Simulation summary

When tetragonal Hf8Rh2AgAu [I4/mmm] (-3% biaxial strain parallel to (110), zero out-of-plane strain) is calculated with r²SCAN+SOC, the mean density of states in a window of roughly ±0.4 eV centred on E_F is 0.536 states/eV per atom.
When rhombohedral Ca2Ag3Au [R-3m] (in the Ca2Pd3Au lattice) is calculated with HSE06, the frequency of the lowest Γ-point optical mode (negative values denote imaginary frequencies) is 63.66 cm^-1.
When orthorhombic BaCu(PO4)F [P2_12_12_1] is calculated with r2SCAN, the B/G is 2.21, the speed of longitudinal sound waves is 5.21 km/s, the transverse speed of sound is 2.77 km/s, the mean sound velocity v_m is 3.09 km/s, the θ_D is 391 K and the minimum lattice thermal conductivity is 1.1 W/(m K).
We ran r2SCAN on hexagonal Ta2Mn3Al [P6_3/mmc] and found that its enthalpy of formation is -0.2 eV per atom.
We ran r2SCAN on hexagonal Sc2Ga3Al [P6_3/mmc] and found that its optical absorption per unit volume of a small spherical particle in water between 400 and 700 nm is 10 μm²/μm³ and its optical absorption per unit volume of a small spherical particle in water between 700 and 1350 nm is 4.6 μm²/μm³.
When the (110) surface of Lu2Ru2O7 [Fd-3m] (ending in half a plane of O over half a plane of LuRu, half a plane of O and LuRuO3) is calculated with r2SCAN, the sphere-integrated magnetic moment of the topmost ruthenium atoms is 1.08 μB.
We ran r2SCAN on SrMn2P2 [I4/mmm] (at 300 K) and found that its κ_L,a is 6.5 W/(m K), its κ_ph ∥ b is 6.5 W/(m K) and its κ_lat (c axis) is 2.9 W/(m K).
We ran r²SCAN+rVV10 on 88.7Ta2O5·11.3HfO2 glass (remark: a learned potential made the glass) and found that its harmonic lattice specific heat C_V at 500 K is 0.345 kJ/(kg K) and its harmonic lattice specific heat C_V at 600 K is 0.358 kJ/(kg K).